{"formula": "ScTe", "sg": "P4/nmm", "xc": "r²SCAN", "resistivity ρ at 300 K [μΩ-cm]": 83.6}
{"formula": "trigonal Ba6Rh2Te", "sg": "P-31m", "xc": "r²SCAN", "average Bader volume of Ba [Å³]": 43.1, "average Bader volume of Rh [Å³]": 48.9, "average Bader volume of Te [Å³]": 63.0}
{"formula": "monoclinic Ba2P3", "sg": "P2_1/c", "xc": "r2SCAN+rVV10", "minimum P–P interatomic distance [Å]": 2.23, "Ba–P nearest-neighbor distance [Å]": 3.13}
{"formula": "HgIn2Te2Se2", "sg": "P1", "xc": "r2SCAN+rVV10", "avg. Bader charge (Hg) [e]": 0.26, "avg. Bader charge (In) [e]": 0.96, "avg. Bader charge (Te) [e]": -0.41, "avg. Bader charge (Se) [e]": -0.69}
{"formula": "orthorhombic BaSrMnTe3", "sg": "Pnma", "xc": "r2SCAN+rVV10", "computed energy band gap [eV]": 1.54}
{"formula": "tetragonal ordered Ba0.8Sr0.2Te", "sg": "I4/mmm", "xc": "r2SCAN and r2SCAN+rVV10", "highest polar longitudinal optical phonon frequency [cm⁻¹]": 151}
{"formula": "orthorhombic Ca2SBr2", "sg": "Pnma", "xc": "r2SCAN+rVV10", "bulk modulus K [GPa]": 36}
{"formula": "hexagonal SrMg2Cu9", "sg": "P6_3/mmc", "xc": "r²SCAN", "avg. Bader charge (Sr) [e]": 1.31, "avg. Bader charge (Mg) [e]": 1.54, "avg. Bader charge (Cu) [e]": -0.49}
{"formula": "cubic Ca14Zn4Al12O35", "sg": "F23", "xc": "r2SCAN shifted to the HSE06 gap", "zero-frequency electronic refractive index": 3.24, "high-frequency relative permittivity": 10.5, "refractive index at 589 nm": 1.52, "photon energy hν at the 1 per micron onset of direct absorption [eV]": 0.60, "computed absorption onset relative to the band gap [eV]": 0.20, "photon energy hν at the 10 per micron onset of direct absorption [eV]": 0.60}
{"formula": "HfCoNiSi3", "sg": "R3m", "case": "+0.5% biaxial strain in the (0001) plane", "xc": "r²SCAN", "DOS within ~0.2 eV of E_F [states/eV per atom]": 0.318, "E_strained − E_unstrained [meV per atom]": 0.626, "average in-plane stress (tensile positive) [GPa]": 1.394}
{"formula": "monoclinic SrAuO2", "sg": "C2/m", "case": "temperature: 300, carriers: electrons, doping: 19", "xc": "r2SCAN's bands with HSE06's correction to the gap (with spin-orbit coupling)", "computed electronic band gap E_g with SOC included [eV]": 2.83}
{"formula": "trigonal NaBaLaCl6", "sg": "P3", "xc": "r²SCAN", "atomic volume [Å³ per atom]": 26.2}
{"formula": "cubic FrKLaAgCl6", "sg": "F-43m", "xc": "PBEsol", "directionally averaged hole effective mass (harmonic mean) [m_0]": 0.824, "median energy of optical transitions [eV]": 8.219}
{"formula": "SrSc4Au5", "sg": "P4/mmm", "xc": "r²SCAN", "total DOS at the Fermi energy calculated with SOC [per eV per atom]": 0.53}
{"formula": "monoclinic Y2IrSn", "sg": "P2_1/m", "xc": "r²SCAN", "formation energy [eV/atom]": -0.88}
{"formula": "cubic Ni2TiIn", "sg": "Fm-3m", "xc": "LDA", "magnetic moment per atom [μB/atom]": 0.00}